{"formula": "orthorhombic CoTaSe₄", "sg": "Pmn2₁", "xc": "r2SCAN+rVV10", "electrons per atom (filled shells, Co 3d)": 7.7, "band centre from the Fermi level (filled shells, Co 3d) [eV]": -2.10, "electrons per atom (filled shells, Ta 5d)": 3.8, "electrons per atom (filled shells, Se 4p)": 4.3, "band centre from the Fermi level (filled shells, Se 4p) [eV]": -3.48}
{"formula": "tetragonal Ga₂S₂Te", "sg": "I4₁md", "xc": "DFT-HSE06", "lattice constant a [Å]": 7.162, "lattice constant c [Å]": 10.28}
{"formula": "tetragonal Ag₂GaSnS₄", "sg": "I-4", "xc": "DFT-r2SCAN", "states at the Fermi level [per eV per atom]": 0.24}
{"formula": "Sr2FeIr", "sg": "R3m", "xc": "r2SCAN+rVV10", "remark": "metallic, and in good metals electrons carry most of the heat", "bulk over shear modulus": 2.45, "longitudinal sound speed [km/s]": 2.90, "transverse sound speed [km/s]": 1.49, "mean sound speed [km/s]": 1.67, "Debye temperature [K]": 158, "minimum lattice thermal conductivity [W/(m K)]": 0.33}
{"formula": "CaAl2O4", "sg": "P21/m", "xc": "G₀W₀@r2SCAN, before the exciton", "calculated band gap by G0W0, before the exciton [eV]": 8.21}
{"formula": "orthorhombic Rb₂MgBr₃Cl", "sg": "Immm", "xc": "r2SCAN with spin–orbit coupling", "valence spin splitting [meV]": 0.00, "valence spin splitting coefficient α [eV Å]": 0.00, "conduction spin splitting [meV]": 0.00, "conduction spin splitting coefficient α [eV Å]": 0.00}
{"formula": "triclinic C₁₂H₁₄N₂O₃", "sg": "P-1", "xc": "r2SCAN+rVV10", "mean Bader charge (C) [e]": 0.21, "mean Bader charge (H) [e]": 0.05, "mean Bader charge (O) [e]": -0.74, "mean Bader charge (N) [e]": -0.46}
{"formula": "tetragonal MgAg₂GeS₄", "sg": "I-4", "xc": "PET-OMAD-S (machine-learned potential)", "volume [Å³ per atom]": 21.8}
{"formula": "rhombohedral Sc₄RuPd₂Sn", "sg": "R-3m", "xc": "DFT-r2SCAN", "field gradient Vzz (Ru) [×10²¹ V/m²]": 4.34, "field gradient's asymmetry (Ru)": 0.00, "quadrupole coupling size (Ru) [MHz]": 48.3, "highest NQR line (Ru) [MHz]": 14.5, "field gradient Vzz (Pd) [×10²¹ V/m²]": -1.38, "field gradient's asymmetry (Pd)": 0.00}
{"formula": "rhombohedral Bi₂GaAsTe₆", "sg": "R-3", "xc": "phonons at Γ and the response to a field (r2SCAN+rVV10)", "static permittivity, as AMSET was given it": 28.9, "polar phonon's effective energy [meV]": 14}
{"formula": "bismuthinite (bismuth sulphide)", "case": "light: 520, lifetime: 1, gap: HSE06, bands: semilocal", "xc": "AMSET (on r2SCAN's bands)", "mobility of electrons in the cell [cm²/(V s)]": 22.6, "mobility of holes in the cell [cm²/(V s)]": 8.4}
{"formula": "monoclinic Cu₂CdGeTe₂S₂", "sg": "C2", "case": "antimony at the germanium position (Sb_Ge)", "xc": "r2SCAN with HSE06 band edges", "emission width at 300 K (hole capture at charge 0) [eV]": 0.21}
{"formula": "orthorhombic TaNi", "sg": "Pmma", "xc": "DFT (LDA)", "remark": "doubtful: it includes the strain energy of another functional's geometry", "formation energy [eV per atom]": -0.17}
{"formula": "orthorhombic ZrCoNi", "sg": "Cmcm", "xc": "optB88-vdW", "formation energy [eV per atom]": -0.41}
{"formula": "orthorhombic Zr₂Rh₃Ir₃", "sg": "Pmmm", "xc": "DFT-r2SCAN", "electrons per atom (filled shells, Zr 4d)": 3.0, "band centre from the Fermi level (filled shells, Zr 4d) [eV]": -3.05, "electrons per atom (filled shells, Rh 4d)": 8.2, "band centre from the Fermi level (filled shells, Rh 4d) [eV]": -2.68, "electrons per atom (filled shells, Ir 5d)": 7.9, "band centre from the Fermi level (filled shells, Ir 5d) [eV]": -2.93}
{"formula": "orthorhombic BaTi₄O₉ (BT4)", "sg": "Pmmn", "case": "titanium self-interstitial (Tiᵢ), defect formation energy minimized over growth conditions", "xc": "r2SCAN with HSE06 band edges", "remark": "further charges may be stable", "formation energy with Fermi level at valence band top (charge +4) [eV]": -12.22, "formation energy with Fermi level at valence band top (charge +3) [eV]": -9.01, "formation energy with Fermi level at valence band top (charge +2) [eV]": -5.54, "formation energy with Fermi level at valence band top (charge +1) [eV]": -1.77, "formation energy with Fermi level at valence band top (charge 0) [eV]": 2.05}